DFT results

DFT (r2SCAN) gives ZrTaAl4 (F-43m) a Zr 4d contribution to N(EF) in states per eV per Zr atom of 0.83, a Ta 5d contribution to N(EF) in states per eV per Ta atom of 0.65 and an Al 3p contribution to N(EF) in states per eV per Al atom of 0.11.
DFT (r2SCAN) gives Cr1 Pt1 V6 (No. 38) a V 3d contribution to N(EF) in states per eV per V atom of 0.64, a Cr 3d contribution to N(EF) in states per eV per Cr atom of 0.68 and a Pt 5d contribution to N(EF) in states per eV per Pt atom of 0.27.
DFT (r2SCAN) gives La4 Ru1 (No. 141) a La 5d contribution to N(EF) in states per eV per La atom of 1.03, a La 4f contribution to N(EF) in states per eV per La atom of 0.079 and a Ru 4d contribution to N(EF) in states per eV per Ru atom of 0.17.
DFT (r2SCAN) predicts that Hf1 N4 Ta1 Zr2 (No. 10) has a Hf 5d contribution to N(EF) in states per eV per Hf atom of 0.35, a Zr 4d contribution to N(EF) in states per eV per Zr atom of 0.53, a Ta 5d contribution to N(EF) in states per eV per Ta atom of 0.74 and a N 2p contribution to N(EF) in states per eV per N atom of 0.12.
DFT (r2SCAN) predicts that Ag3 Hf2 In2 (No. 12) has a Hf 5d contribution to N(EF) in states per eV per Hf atom of 1.12, an Ag 4d contribution to N(EF) in states per eV per Ag atom of 0.062, an In 5s contribution to N(EF) in states per eV per In atom of 0.056 and an In 5p contribution to N(EF) in states per eV per In atom of 0.37.
DFT (r2SCAN) gives Al1 Fe2 Mn1 (No. 107) a Fe 3d contribution to N(EF) in states per eV per Fe atom of 0.85, a Mn 3d contribution to N(EF) in states per eV per Mn atom of 0.65 and an Al 3p contribution to N(EF) in states per eV per Al atom of 0.28.
DFT (r2SCAN) gives S2 Sc5 (No. 15) a Sc 3d contribution to N(EF) in states per eV per Sc atom of 1.00 and a S 3p contribution to N(EF) in states per eV per S atom of 0.055.
DFT (r2SCAN) gives Ag6 Al1 Ga1 (No. 148) an Ag 4d contribution to N(EF) in states per eV per Ag atom of 0.041, a Ga 4s contribution to N(EF) in states per eV per Ga atom of 0.060, a Ga 4p contribution to N(EF) in states per eV per Ga atom of 0.48 and an Al 3p contribution to N(EF) in states per eV per Al atom of 0.45.
DFT (r2SCAN) predicts that Sc3 Ti1 (No. 194) has a Sc 3d contribution to N(EF) in states per eV per Sc atom of 0.95 and a Ti 3d contribution to N(EF) in states per eV per Ti atom of 1.19.
DFT (r2SCAN) gives La2 Ni3 Si2 (No. 12) a La 5d contribution to N(EF) in states per eV per La atom of 0.86, a La 4f contribution to N(EF) in states per eV per La atom of 0.086, a Ni 3d contribution to N(EF) in states per eV per Ni atom of 0.47 and a Si 3p contribution to N(EF) in states per eV per Si atom of 0.36.
DFT (r2SCAN) gives Ga5 Ir6 Mg1 (No. 65) an Ir 5d contribution to N(EF) in states per eV per Ir atom of 0.17, a Ga 4s contribution to N(EF) in states per eV per Ga atom of 0.007 and a Ga 4p contribution to N(EF) in states per eV per Ga atom of 0.050.
DFT (r2SCAN) predicts that Ce4CS3 (P2/c) has a Ce 5d contribution to N(EF) in states per eV per Ce atom of 0.50, a Ce 4f contribution to N(EF) in states per eV per Ce atom of 0.61, a C 2p contribution to N(EF) in states per eV per C atom of 0.065 and a S 3p contribution to N(EF) in states per eV per S atom of 0.035.